At the PET-OMat-S (machine-learned potential) level, D0a Ni<sub>3</sub>Mo shows a cell volume V (Z = 2) of 94.41 Å³.

According to r2SCAN, AlNiIrMn in Pmmm (remark: doubtful: it relaxed to a cell whose proportions differ from the given one's by over 8%) has a cell volume V of 52.25 Å³, a number of formula units Z of 1 and a volume per atom of 13.06 Å³.

According to PET-OMat-S (machine-learned potential), omega-phase titanium has a cell volume V (3 atoms) of 51.43 Å³.

According to r2SCAN+D4+SOC, Bi<sub>2</sub>S<sub>2</sub>BrI in Pmm2 has a cell volume V of 200.4 Å³, a number of formula units Z of 1 and a volume per atom of 33.40 Å³.

At the r2SCAN level, InTaZrC in P-6m2 shows a cell volume V of 134.1 Å³ and a number of formula units Z of 2.

According to optB88-vdW, Sn<sub>5</sub>S<sub>3</sub>Se<sub>7</sub> in P3m1 has a cell volume V of 394.0 Å³, a number of atoms in the cell of 15 and a volume per atom of 26.26 Å³.

At the r2SCAN level, Bi2UO6 in P-3m1 shows a cell volume V of 125.0 Å³ and a number of formula units Z of 1.

According to r2SCAN+rVV10, KCdInBr6 in P-31c has a cell volume V of 596.2 Å³ and a number of formula units Z of 2.

According to optB86b-vdW, La2RuI2 in R3m has a cell volume V (hexagonal axes) of 504.1 Å³ and a number of atoms in the cell of 15.

According to SevenNet-l3i5 (machine-learned potential), AuNi<sub>3</sub>Fe<sub>2</sub> in P4/mmm has a cell volume V (6 atoms) of 75.95 Å³ and a volume per atom of 12.66 Å³.

According to r2SCAN+SOC, Ga13N2 in R-3m has a cell volume V (hexagonal axes, Z = 3) of 862.5 Å³.

At the r2SCAN level, HfTa16B4C15 in P-3m1 shows a cell volume V (36 atoms) of 389.9 Å³.